Simulation summary

## sodium scandium chloride Na$_2$Sc$_3$Cl$_8$ (No. 8)
DFT-r2SCAN results
E$_{form}$: -2.16 eV atom⁻¹

## intermetallic Mg$_5$NiPd$_4$ (No. 123)
DFT-r2SCAN results
volume: 15.3 Å³/atom